Simulation summary

According to r2SCAN meta-GGA, Ca2Ni3CuSn4 (P-4m2, no. 115) has an E_f of -0.38 eV/atom.
At the r2SCAN+rVV10 level, La2NI2 (R-3m, no. 166) (remark: the magnetic order is undecided) shows a largest atom-resolved magnetic moment of 0.03 μB, a saturation magnetisation μ_0M_s of 0.02 T and an unsigned degree of spin polarisation at E_F of 11 %.